DFT results

Compound & Space group & Case & Method & Average κ$_L$ at 300 K (MLIP, BTE, one element's mass modified) [W/m-K] & Largest principal value of the MLIP-BTE lattice thermal conductivity tensor at 300 K after mass substitution on one element [W/m-K] & Phonon thermal conductivity κ$_{ph}$ in the lowest-κ direction at 300 K, from the Boltzmann equation with an ML potential and a modified mass for one element [W/m-K] & Ratio of maximum to minimum directional lattice thermal conductivity at 300 K from the Boltzmann transport equation with a machine learning potential and a modified atomic mass for one element & Average isotopically pure lattice thermal conductivity at 300 K (BTE, machine-learning potential, atomic mass of one element changed) [W/m-K] & Mean relative phonon linewidth at 300 K (BTE, machine-learning potential, one element's mass changed) [%] \\
\hline
AlSbO4 & I41md & temperature: 300, mass of: Sb, mass: 180.9 & Boltzmann equation in PET-MAD, on a structure that the potential relaxed and DFT didn't, with Sb's mass set to 180.9 & 24.76 & 30.32 & 21.97 & 1.38 & 25.00 & 0.83 \\